formula & symmetry & method & result \\
\hline
Zr₅Al₃C(10-10)/Sc₂O₃(110) junction & - & r2SCAN+rVV10 & minimum interfacial distance 1.87 Å; dipole potential step across the interface 2.30 eV \\
Ta₆MnAl & Pm-3 & r2SCAN+SOC & μ_orb of Ta (spins ∥ a) -0.034 μ_B; μ_orb of Mn (spins ∥ a) -0.036 μ_B; μ_orb of Al (spins ∥ a) 0.003 μ_B \\
Li₃SbSe₄ & I-42m & r2SCAN+rVV10 shifted to the HSE06 gap & calculated absorption onset relative to the band gap 0.13 eV; direct-transition absorption onset at α = 10 × 10⁴ cm⁻¹ 2.79 eV; α at 589 nm (direct transitions only) 0.00 per μm; ideal solar cell efficiency for a 0.5 μm thick absorber with direct absorption only 11.1 % \\
Zr2Rh2BiAs & Pm & r2SCAN meta-GGA & calculated band-gap energy 1.2 eV \\